Simulation summary

compound & functional & absorption threshold for vertical transitions at α = 10 μm⁻¹ [eV] & α at 589 nm (direct transitions only) [per μm] & ideal PCE at 0.5 μm absorber thickness (direct transitions only) [%] \\
\hline
vacancy-ordered double perovskite caesium hafnium chloride & r2SCAN+rVV10 shifted to the HSE06 gap & 5.77 & 0.00 & 0.0 \\